Task: estimate the DFT (PBE) result for ordered Hf₀.₄Zr₀.₆O₂ in #166.
Answer: conventional cell volume (hexagonal axes) 497.4 Å³ and number of atoms in the cell 45

Task: estimate the r2SCAN+rVV10 result for C₁₁H₁₇Br₂InN₄OS in #2.
Answer: conventional cell volume 795.5 Å³ and number of formula units Z 2

Q: What does DFT (r2SCAN) give for Cu₁₁O₃ in #15?
A: The conventional cell volume (56 atoms) is 680.4 Å³.

Task: estimate the SevenNet-l3i5 (machine-learned potential) result for V₃TiCN₃ in #221.
Answer: conventional cell volume 71.21 Å³ and number of formula units Z 1

Q: What does DFT (r2SCAN) give for Na2Pb2O3 in R32?
A: The conventional cell volume (hexagonal axes, Z = 3) is 392.7 Å³.

Task: estimate the DFT (PBEsol) result for PdSrAs in #194.
Answer: conventional cell volume 139.0 Å³ and number of formula units Z 2

Q: What does AM05 give for NaSiH in #11?
A: The conventional cell volume (Z = 2) is 100.7 Å³.

Task: estimate the DFT (r2SCAN) result for Mg₃Li in #123.
Answer: conventional cell volume 84.00 Å³, number of formula units Z 1 and volume per atom 21.00 Å³

Task: estimate the PET-OMat-S (machine-learned potential) result for MoTaN₂ in #166 (remark: doubtful: it relaxed to a cell whose proportions differ from the given one's by over 8%).
Answer: conventional cell volume (hexagonal axes, Z = 3) 125.8 Å³

Task: estimate the PET-OMat-S (machine-learned potential) result for Sn3Be2Se4Te in R3m.
Answer: conventional cell volume (hexagonal axes) 889.2 Å³ and number of atoms in the cell 30

Task: estimate the RPBE result for AgHgO in #216.
Answer: conventional cell volume (Z = 4) 216.9 Å³

Task: estimate the MACE-MPA-0 (machine-learned potential) result for Al₈Ga₄PtPdY₂ in #139.
Answer: conventional cell volume 592.1 Å³ and number of formula units Z 2

Q: What does DFT (r2SCAN) give for Ga₃₃O₄₇ in #6?
A: The conventional cell volume is 870.4 Å³ and the number of atoms in the cell is 80.

Q: What does DFT (r2SCAN) give for Al₂In₂SbAs₃ in #115?
A: The conventional cell volume is 215.9 Å³, the number of formula units Z is 1 and the volume per atom is 26.99 Å³.

Q: What does DFT (PBEsol) give for Al₃Co in #194?
A: The conventional cell volume is 110.0 Å³ and the number of formula units Z is 2.

Q: What does PET-OMat-S+D3(BJ) (machine-learned potential) give for Cd₄SeTeS₂ in #38?
A: The conventional cell volume (16 atoms) is 452.8 Å³.